First-principles data

TiMnMg<sub>4</sub>O<sub>8</sub> (P2/m) by r2SCAN+U → cell volume V (14 atoms) 148.3 Å³
Al<sub>2</sub>Sc<sub>2</sub>YN<sub>5</sub> (R3m) by PBE → volume of the unit cell (hexagonal axes, Z = 3) 328.1 Å³
Cd6S5Se (C222) by SG4 → volume of the unit cell 608.5 Å³, number of formula units Z 2
ScCuAl4 (I4/mmm) by r2SCAN → volume of the unit cell (Z = 4) 376.8 Å³, volume per atom 15.70 Å³
Au<sub>2</sub>BrI (P-42<sub>1</sub>m) by r2SCAN+D3(BJ) → unit cell volume 238.7 Å³, number of formula units Z 2, volume per atom 29.84 Å³
Sc<sub>4</sub>Sb<sub>2</sub>PSe (P4/mmm) by r2SCAN → conventional cell volume (8 atoms) 180.8 Å³
BaCa2SeO6 (R-3) by PBEsol → cell volume V (hexagonal axes) 421.9 Å³, number of atoms in the cell 30, volume per atom 14.06 Å³
AlIn<sub>4</sub>AsSb<sub>4</sub> (R3m) by AM05 → volume of the conventional unit cell (hexagonal axes, 30 atoms) 974.2 Å³
NiLaON (Pmmm) by r2SCAN → unit-cell volume 52.04 Å³, number of formula units Z 1
Al<sub>3</sub>ScN<sub>4</sub> (Cm) by r2SCAN → unit cell volume 181.6 Å³, number of formula units Z 2
LiBH4 (Pnma) by PBEsol → unit cell volume (24 atoms) 201.6 Å³
B2 CuSc (Pm-3m) by PBE → unit cell volume (Z = 1) 34.60 Å³, volume per atom 17.30 Å³